formula; symmetry; functional; result
Al₅NP₄; Imm2; r2SCAN+rVV10; cell volume V (Z = 2) 359.7 Å³
RuIr₃; Cmmm; DFT-LDA; "cell volume V (Z = 2) 109.1 Å³; volume per atom 13.64 Å³"
Pu₃B₂N₄; Immm; r2SCAN meta-GGA; cell volume V (18 atoms) 224.6 Å³
La₂Ti₂O₇; Cmc2₁; DFT (PBE); "cell volume V 571.8 Å³; number of formula units Z 4"
IBr3; P-1; DFT-LDA; "cell volume V 247.6 Å³; number of atoms in the cell 8"
LaRhGa₆; P4/mmm; HSE03; cell volume V (8 atoms) 150.9 Å³
NaAg₃SiSe₄; P4̄3m; DFT-LDA; "cell volume V 250.6 Å³; number of formula units Z 1"
CaZnF₄; I4₁/a; r2SCAN+rVV10; "cell volume V 298.8 Å³; number of atoms in the cell 24; volume per atom 12.45 Å³"
Zn2SSe; R3m; SevenNet-0 (machine-learned potential); "cell volume V (hexagonal axes) 262.7 Å³; number of formula units Z 3"
Sc₆CdB₂Sb; P4/mmm; DFT (PBEsol); cell volume V (10 atoms) 196.4 Å³
TiMoN₂; P6̄; r2SCAN+SOC; "cell volume V 125.2 Å³; number of formula units Z 3"
Co₄PtAl₅; P4/mmm; DFT (PBEsol); "cell volume V 118.7 Å³; number of formula units Z 1; volume per atom 11.87 Å³"